formula	space group	system	functional	remark	result
ZnO	-	Cu_{Zn}-In_{Zn} pair	HSE	-	pair binding energy for p-type limit, EF = Ev (> 0 is attractive) -0.11 eV; pair binding energy for EF = Ev + Eg/2 (> 0 is attractive) 0.08 eV; pair binding energy for n-type limit, EF = Ec (> 0 is attractive) 0.33 eV; pair binding energy for neutral defects (> 0 is attractive) 0.33 eV
Sc₃Rh₂Ag	P4/mmm	-	GGA-PBEsol	-	V/N 17.3 Å3/atom
MgP₂O₆	C2/c	Cu_{Mg}, 4c position, (x, y, z) = (0.25, 0.25, 0)	r²SCAN with HSE06 band edges	-	spectral width of the emission at room temperature (h⁺ capture, initial q = -1) 0.73 eV
Li2In2GeS6	Cc	-	r²SCAN	signs depend on the cell's orientation	SHG coefficient d11 5.61 pm/V; SHG coefficient d33 -5.07 pm/V; SHG coefficient d13 -4.78 pm/V; SHG coefficient d32 2.23 pm/V; SHG coefficient d31 1.77 pm/V; SHG coefficient d12 -1.12 pm/V
NiPd₁₄Ag	Amm2	-	r²SCAN	-	nearest-neighbour Ni–Pd distance 2.70 Å; Pd–Pd nearest-neighbor distance 2.72 Å; nearest-neighbour Pd–Ag distance 2.75 Å
NaBa₃SbS₆	R3̄c	-	r²SCAN+rVV10	-	E_hull 0.0 meV atom⁻¹; atomisation energy per atom 4.32 eV atom⁻¹; D_calc 4.24 g/cm3; formation enthalpy with spin-orbit coupling -1.672 eV atom⁻¹
CaAg₂Ga₂	P4/nmm	-	r²SCAN	-	formation energy from the elements -0.28 eV atom⁻¹
AuPdAgIn	Pmmm	-	GGA-PBEsol	-	min. optical phonon freq. at Γ (imag. as negative) 88.44 cm⁻¹
Sb₂S₃	R3̄m	-	r²SCAN+rVV10	-	nearest-neighbour Sb–S distance 2.66 Å
FeAsTe	P21	-	r²SCAN	-	V/N 18.0 Å3/atom
YSc₂PtAu₂In₃	Amm2	-	r²SCAN	-	calculated electronic band gap 0.00 eV
LaNiCuSi₂	P4/nmm	(100) face, LaNiCuSi₂-terminated, with LaNiCuSi₂ beneath	r²SCAN	-	isotropic surface stress f (tensile positive) 2.2 N/m
Ca2Pd2Au	Immm	-	r²SCAN	-	formation energy from the elements -0.76 eV atom⁻¹
Au₃Zn₄Ga	P4/mmm	-	r²SCAN	-	real dielectric function ε1(633 nm) -19; imaginary dielectric function ε2(633 nm) 23
ZnNiPtO₄	Imma	-	r²SCAN+U	-	V/N 11.0 Å3/atom
CaLa₂In₂	P4/mbm	-	r²SCAN	-	Vzz(Ca) 3.23 ×10²¹ V/m²; EFG asymmetry parameter η at the Ca site 0.00; absolute value of eQV_zz/h at the calcium nucleus 3.18 MHz; highest zero-field quadrupole resonance frequency of the Ca nuclei 0.682 MHz; Vzz(La) 10.7 ×10²¹ V/m²; EFG asymmetry parameter η at the La site 0.39